Formula, Space group, Case, Method, Remark, Calculated band gap [eV], experimental value
orthorhombic ordered Hf₀.₂₅Zr₀.₂₅Ti₀.₅N, Cmmm, -, HSE06, -, 0.0, -
KClO4, Pnma, -, DD-r2SCANH, -, 11.2, band gap 6.0 eV (approximate value)
rhombohedral GaBP₂, R3m, under uniaxial strain of +1.5% in the [112̄0] direction, PBE, -, 0.3, -
rock-salt AgCl, Fm-3m, -, an optimally tuned hybrid with spin-orbit coupling, -, 3.6, band gap 3.2 eV (298 K)
monoclinic Li₃(CN₂)(N₃), Cm, -, r2SCAN, -, 3.9, -
orthorhombic Li₂CdO₂, Fdd2, -, HSE06, -, 3.2, -
rhombohedral BaGeF₆, R3̄m, -, HSE06, -, 8.5, -
orthorhombic LuSeF, Pnma, -, HSE06, -, 3.9, -
tetragonal BaPt₂Al₂, P4/nmm, -, r2SCAN+rVV10, -, 0.0, -
orthorhombic Ga₇Si₂P₇, Pmm2, -, r2SCAN, -, 1.5, -
AlBP2, P-4m2, -, GLLB-SC, -, 1.2, -
tetragonal TbPd₂Cd₄, I4/mmm, -, r2SCAN, 4f levels left out, 0.0, -